First-principles data

formula  space group  method  remark  result
orthorhombic IrCr  Pmma  PET-OMAD-S (machine-learned potential)  -  volume of the conventional unit cell 50.59 Å³; number of formula units Z 2
tetragonal NiFe2Mn  P4/mmm  GGA-PBEsol  doubtful  cell volume V (4 atoms) 41.99 Å³
orthorhombic Sn2SiGeO8  Pmmm  rigid-ion Morse (force field)  -  unit cell volume (12 atoms) 125.0 Å³
hexagonal SrRbCO3F  P-6m2  GGA-PBEsol  -  unit-cell volume (7 atoms) 115.1 Å³
orthorhombic La3P2O  Immm  r²SCAN  -  unit cell volume 289.4 Å³; number of formula units Z 2
hexagonal zinc selenide  -  PBE+D3(BJ)  -  unit-cell volume 90.75 Å³; number of atoms in the cell 4
NiAs-type MnSe  P63/mmc  GGA-PBE  -  unit cell volume (Z = 2) 76.56 Å³
MgZnCd3STe4  Cc  r²SCAN  -  unit cell volume 1249 Å³; number of formula units Z 4